First-principles data

Task: estimate the r²SCAN+rVV10 result for Sr3CaAs2N (Immm).
Answer: average partial charge on strontium by Bader partitioning 1.40 e, average partial charge on calcium by Bader partitioning 1.40 e, average partial charge on arsenic by Bader partitioning -1.93 e and average partial charge on nitrogen by Bader partitioning -1.73 e

Task: estimate the r²SCAN+rVV10 result for PtAsTe₄ (C2/m, #12).
Answer: spectral extent of optical hyperbolicity 0.00 eV and interband ε2 averaged over 800–2500 nm 50

Q: What does DFT-r2SCAN give for NaNd3GeS7 (P63) (remark: signs depend on the cell's orientation)?
A: The e14 coefficient is -0.10 C/m2, the e15 coefficient is -0.21 C/m2, the e31 coefficient is -0.36 C/m2 and the e33 coefficient is 1.16 C/m2.

Q: What does r²SCAN+rVV10 give for CuCN₂ (Cmcm, #63)?
A: The pressure dependence ∂νi/∂P of the highest-frequency vibration is 4.0 cm-1/GPa, the mode gamma of the highest-energy phonon is 0.10, the γ_min for phonon modes with ω ≥ 50 cm-1 is -1.9 and the incompressibility is 54 GPa.

Q: What does DFT-r2SCAN give for KLaP₄O₁₂ (P2₁, #4) (remark: signs depend on the cell's orientation)?
A: The purely electronic Pockels coefficient r32 is 0.22 pm/V, the purely electronic Pockels coefficient r43 is 0.23 pm/V, the purely electronic Pockels coefficient r12 is 0.05 pm/V, the purely electronic Pockels coefficient r22 is -0.18 pm/V, the purely electronic Pockels coefficient r41 is -0.03 pm/V and the purely electronic Pockels coefficient r63 is -0.03 pm/V.

Task: estimate the DFT-r2SCAN result for Y₂MnIr₃ (R3̄m, #166).
Answer: bulk elastic modulus 170 GPa

Q: What does DFT-r2SCAN give for La3Co7B2 (C2/m)?
A: The elastic tensor component C46 is -9.0 GPa.

Task: estimate the DFT-r2SCAN result for Sc₆PN₂S₃ (C2/m, #12).
Answer: reflectivity at 450 nm 23 %, reflectivity at 550 nm 20 %, reflectivity at 633 nm 22 % and reflectivity at 650 nm 23 %